## Ta2VFe in P4/mmm
DFT-r2SCAN results
remark: doubtful
cell volume V (Z = 1): 60.03 Å³

## ZnNi<sub>5</sub> in P6/mmm, #191
DFT-r2SCAN results
unit cell volume (6 atoms): 72.28 Å³
volume per atom: 12.05 Å³

## NaSr2O6I in R-3
r2SCAN+D4 results
volume of the unit cell (hexagonal axes, 30 atoms): 400.9 Å³

## Sc<sub>2</sub>O in Fddd, #70
MACE-MPA-0 (machine-learned potential) results
volume of the conventional unit cell (Z = 8): 379.6 Å³